Computed values

SnSi3O8 (P3m1, No. 156) / GGA-PBEsol / volume of the conventional unit cell: 239.0 Å³ / number of formula units Z: 1
Hf3Ir2CuAl3 (P-62m, No. 189) / r²SCAN / unit cell volume (9 atoms): 150.3 Å³